tetragonal BaIn4 in I4/mmm by DFT-r2SCAN -> phonon-limited resistivity at 300 K along the most conductive direction (r2SCAN) 22.21 μΩ-cm, maximum-to-minimum directional resistivity ratio from the r²SCAN functional 2.84, resistivity due to phonon scattering at 77 K, calculated with Ziman's formula 6.44 μΩ-cm, phonon-limited (1/ρ)(dρ/dT) at T = 300 K from r2SCAN 0.34 % per K, Drude relaxation time at 300 K (r2SCAN) 11.4 fs, Drude plasma frequency calculated with r2SCAN 3.89 eV
Sc2BeZn in Fm-3m by DFT-r2SCAN -> phonon-limited resistivity at 300 K along the most conductive direction (r2SCAN) 24.08 μΩ-cm, maximum-to-minimum directional resistivity ratio from the r²SCAN functional 1, phonon-limited resistivity at 77 K from the Ziman formula (r2SCAN) 3.02 μΩ-cm, phonon-limited (1/ρ)(dρ/dT) at T = 300 K from r2SCAN 0.393 % per K, Drude relaxation time at 300 K (r2SCAN) 9.7 fs, Drude plasma frequency calculated with r2SCAN 4.59 eV
cubic RbPtAs in P2_13 by DFT-r2SCAN -> phonon-limited resistivity at 300 K along the most conductive direction (r2SCAN) 46.34 μΩ-cm, maximum-to-minimum directional resistivity ratio from the r²SCAN functional 1, phonon-limited resistivity at 77 K from the Ziman formula (r2SCAN) 8.19 μΩ-cm, phonon-limited (1/ρ)(dρ/dT) at T = 300 K from r2SCAN 0.356 % per K, Drude relaxation time at 300 K (r2SCAN) 17.9 fs, Drude plasma frequency calculated with r2SCAN 2.43 eV